First-principles data

Compound & Space group & System & Method & Remark & Result \\
\hline
BaZrN2 & I-42d, #122 & - & LDA & - & orientationally averaged effective hole mass (harmonic average) 0.901 mₑ \\
Cr(BF4)2 & C2/m, #12 & - & r2SCAN+U+rVV10 & - & crystal density 3.00 g cm⁻³ \\
Na4Y2ScInS8 & C2/m, #12 & +2% biaxial strain in the (100) plane & GGA-PBEsol & - & median optical excitation energy 5.363 eV; energy difference ΔE with respect to the unstrained lattice 5.123 meV atom⁻¹; average in-plane normal stress (+ tensile, − compressive) 1.971 GPa \\
Li2TaO3 & Cmcm, #63 & - & r²SCAN & - & cell volume per atom 9.2 A^3/atom \\
LaAg2F6 & C2/m, #12 & - & r²SCAN & has imaginary modes; may be too low, without LO-TO splitting & max. phonon frequency 430 cm^-1 \\
Tl2MnPuCl8 & P2/m, #10 & - & r2SCAN+U+rVV10 & - & electron effective mass at 3° from the a axis 16 mₑ \\
Ba3PtAl10O20 & C2/m & - & r²SCAN & - & vibrational free energy at 50 K 81 meV atom⁻¹; vibrational free energy at 100 K 80 meV atom⁻¹; vibrational free energy at 200 K 73 meV atom⁻¹; vibrational free energy at 298 K 59 meV atom⁻¹; vibrational free energy at 600 K -16 meV atom⁻¹; vibrational free energy at 1000 K -168 meV atom⁻¹ \\
InSb2S & P-1, #2 & on the lattice of InSb2Se & GGA-PBEsol & - & lowest zone-center optical phonon frequency (negative if imaginary) 16.62 cm^-1 \\
Hf5AgBi3(11-22) surface & P6_3/mcm, #193 & - & r²SCAN & - & E_surf 1.18 J/m² \\
WCo2Zn & P4/mmm, #123 & -2.4% biaxial strain in the (001) plane & SevenNet-l3i5 (machine-learned potential) & doubtful: it relaxed to a cell whose proportions differ from the given one's by over 8% & cell volume per atom 12.4 A^3/atom \\
ordered Sc0.5Ga0.25Al0.25N & I-4, #82 & - & r²SCAN & - & orientationally averaged effective hole mass (harmonic average) 2.620 mₑ \\
YFeB4 & Pbam & - & r²SCAN & - & shear modulus 189 GPa; elastic modulus 429 GPa \\
MgRh2Ge2 & P-3m1 & (11-20) surface & r²SCAN & on (11−20), nearest to Rh & dissociative adsorption barrier of gas-phase H2 (r2SCAN) 0.05 eV \\
Cs3RhF7 & P4/mbm, #127 & - & HSE & - & largest sphere-integrated Rh moment magnitude 0.62 Bohr magnetons \\
MnTiCl6 & P-31m, #162 & - & r2SCAN+U+rVV10 & - & electron effective mass along c 4.2 mₑ \\
Na2LaReN4 & Pmn21 & - & r²SCAN & - & N 2p orbital occupancy per atom 4.1; occupied N 2p band centre relative to the VBM -2.03 eV \\